Calculated properties

sodium vanadium oxide NaV2O5 (Pmn2_1) | r2SCAN+U | total magnetic moment per atom 0.0 μB/atom
Pt-Ni compound PtNi4 (I4/m), (110) slab, 8.0 Å thick film | PBEsol | total magnetic moment per atom 0.6 μB/atom
Rb2GeSe3 (C2/m) | HSE06 | total magnetic moment per atom 0.0 μB/atom
Sc-Co-Ni compound Sc3CoNi2 (P4/mmm) | PBEsol | total magnetic moment per atom 0.1 μB/atom
CrMnSb2O8 (Cmmm) | HSE06 | total magnetic moment per atom 0.6 μB/atom
cubanite (CuFe2S3) (Pnma) | BEEF-vdW (remark: in its own antiferromagnetic order) | total magnetic moment per atom 0.0 μB/atom
Au3BS3 (P-3m1) | r2SCAN+rVV10 | total magnetic moment per atom 0.0 μB/atom
Co-Ag-Al compound CoAgAl2 (P-3m1), (11-20) slab, 8.5 Å thick film | PBEsol | total magnetic moment per atom 0.2 μB/atom
rhenium manganese boride Re2MnB2 (P-3m1) | r²SCAN | total magnetic moment per atom 0.0 μB/atom
CoAl7 (Fm-3m), on the lattice of CoPd7 | PBEsol+SOC | total magnetic moment per atom 0.0 μB/atom
silver nickel gallium fluoride Ag2NiGaF8 (Cmmm), (010) slab, 7.4 Å thick film | r2SCAN+rVV10 | total magnetic moment per atom 0.1 μB/atom
TlRu(HF2)F4 (P1) | r²SCAN | total magnetic moment per atom 0.0 μB/atom
indium tantalum sulfide InTa6S8 (P-3) | r²SCAN | total magnetic moment per atom 0.0 μB/atom
ilmenite-type NiMnO3 (R-3) | r2SCAN+U | total magnetic moment per atom 0.2 μB/atom; vs experimental value: saturation moment per atom 0.088 μB (298 K, room temperature, not ground state)
Cs2I4O11 (P1) | HSE06 | total magnetic moment per atom 0.0 μB/atom
RbAuS2 (P4/mbm) | r2SCAN+rVV10 | total magnetic moment per atom 0.0 μB/atom
ytterbium copper manganese oxide YbCu3Mn4O12 (Im-3) | r2SCAN+U | total magnetic moment per atom 0.6 μB/atom
Mg2MnAsO6 (P1) | r2SCAN+U | total magnetic moment per atom 0.0 μB/atom
GeTe (P2_13) | r2SCAN+rVV10 | total magnetic moment per atom 0.0 μB/atom
ordered MnCoIrGa0.5Al0.5 (P-4m2) | r²SCAN | total magnetic moment per atom 0.0 μB/atom
Sc3O2N (Immm) | r²SCAN | total magnetic moment per atom 0.0 μB/atom
chromium sulfide CrS (C2/c) | PBE (remark: in its own antiferromagnetic order) | total magnetic moment per atom 0.0 μB/atom
SrMnTeO6 (P312) | r²SCAN | total magnetic moment per atom 0.3 μB/atom
AgSe2O5 (Pbcn) | r²SCAN | total magnetic moment per atom 0.0 μB/atom